In the lab, HfO2 (phase not stated) shows an electronic permittivity of 4 (refractive index squared) and a refractive index of 1.95 (infrared). Calculations on HfO2 [P42/nmc] with GGA-PBE yield a mean high-frequency relative permittivity of 5.024, a long-wavelength refractive index n_∞ averaged over polarisation directions of 2.241 and a birefringence n_∥ − n_⊥ relative to the optic axis of -0.119.
Calculations on trigonal NbVB [P3m1] with GGA-PBEsol yield a frequency of the lowest Γ-point optical mode (negative values denote imaginary frequencies) of 204.2 cm^-1.
Calculations on CaZnGa [Imm2] with GGA-PBEsol yield a magnetization M of 0.00 Bohr magnetons per atom.
With r²SCAN, we obtain for Heusler Ru₂MnGe a volume per atom of 13.3 Å³ per atom.
With GGA-PBE, we obtain for orthorhombic Pd₃Ga [Pnma] (non-spin-polarized) a volume per atom of 15.2 Å³ per atom.
With r2SCAN+U, we obtain for orthorhombic RbNaFeO₃ [Cmcm] a calculated energy band gap of 0.45 eV.
With PET-MAD-S 1.6+D3(BJ) (machine-learned potential), we obtain for antifluorite rubidium sulfide [Fm-3m] (P = 6 GPa) a lattice thermal conductivity (κ_xx + κ_yy + κ_zz)/3 at room temperature of 3.830 W/m·K and a mean κ_lat of the monoisotopic crystal at room temperature of 3.865 W/m·K.
Experiment gives GeSb2Te4 (stable, layered, R-3m) a density of 6.467 g/cm³ (calculated from lattice parameters). With r2SCAN+D4, we obtain for rhombohedral GST124 (GeSb₂Te₄) [R3m] a calculated density of 6.22 g cm⁻³ and an energy relative to the most stable decomposition products of 15 meV/atom.